orthorhombic ScIn2AlN4 (Pmm2); GGA-PBEsol; unit cell volume 89.81 Å³; number of formula units Z 1
rhombohedral SiGe (R-3m); LDA; unit cell volume (hexagonal axes) 250.1 Å³; number of formula units Z 6; volume per atom 20.84 Å³
trigonal Ga3N2As (P3m1); PET-OMat-S (machine-learned potential); unit cell volume (Z = 1) 91.06 Å³; volume per atom 15.18 Å³
orthorhombic Gd5Pt2In4 (Pbam); r²SCAN; unit cell volume (Z = 2) 547.1 Å³; volume per atom 24.87 Å³
α-NaOH (Cmcm); GGA-PBE; unit cell volume (Z = 4) 136.4 Å³
monoclinic Zr2Ta3Si4 (P21/c); GGA-PBEsol; unit cell volume (Z = 2) 292.5 Å³; volume per atom 16.25 Å³
ZnPd2In (Fm-3m); vdW-DF-cx; unit cell volume 252.4 Å³; number of formula units Z 4
orthorhombic CeTe3 (Cmcm); rev-vdW-DF2; unit cell volume 494.7 Å³; number of formula units Z 4
cubic NaLiSiH6 (F-43m); GGA-PBE; unit cell volume (Z = 4) 351.4 Å³
orthorhombic Ta2Nb3Ru (Cmmm); GGA-PBEsol; unit cell volume (Z = 4) 402.3 Å³
AgSnCl6 (C2/m); r²SCAN+rVV10; unit cell volume (Z = 2) 405.0 Å³
hexagonal Re7B3 (P63mc); r²SCAN; unit cell volume (Z = 2) 238.2 Å³; volume per atom 11.91 Å³
wurtzite ZnO (P63mc); r²SCAN+rVV10; unit cell volume (4 atoms) 46.80 Å³
monoclinic Pr2Co2Al (C2/c); GGA-PBE; unit cell volume (Z = 4) 406.0 Å³; volume per atom 20.30 Å³
rhombohedral SrHfP2 (R-3m); r²SCAN; unit cell volume (hexagonal axes) 272.8 Å³; number of formula units Z 3
orthorhombic Mg2Zr3In3 (C222); vdW-DF2; unit cell volume 385.2 Å³; number of formula units Z 2
RhCu6 (R-3m); GFN1-xTB (tight binding); unit cell volume (hexagonal axes, Z = 3) 292.2 Å³
Sr2Ni2Ag (Immm); r²SCAN; unit cell volume (Z = 2) 221.0 Å³; volume per atom 22.10 Å³
orthorhombic Y3Cu2Ga3 (Cmcm); r²SCAN; unit cell volume 641.6 Å³; number of formula units Z 4
monoclinic SrTeF6 (C2/m); SevenNet-l3i5 (machine-learned potential) (remark: doubtful); unit cell volume (Z = 2) 373.7 Å³; volume per atom 23.36 Å³
TaTi6 (I4/mmm); r²SCAN; unit cell volume (14 atoms) 242.4 Å³
CdSiP2 chalcopyrite; r²SCAN; unit cell volume 339.0 Å³; number of atoms in the cell 16
tetragonal Ti10Al9 (I4/mmm); r²SCAN; unit cell volume 614.5 Å³; number of formula units Z 2
cubic Cr3IrN (Pm-3m); r²SCAN-L (remark: doubtful); unit cell volume 55.27 Å³; number of formula units Z 1